Simulation summary

Task: estimate the r2SCAN+rVV10 result for Sr3Ca3CoCu2Al3 in Cm.
Answer: cell volume V 729.7 Å³ and number of formula units Z 2

Q: What does DFT (PBE) give for ordered Cs₀.₂₅K₀.₇₅Cl in No. 221?
A: The unit cell volume is 289.5 Å³ and the number of atoms in the cell is 8.